According to WC, the zinc selenide ZnSe (P63/mmc, No. 194) (remark: doubtful: it includes the strain energy of another functional's geometry) has an energy relative to the rocksalt structure of -10.07 meV/atom.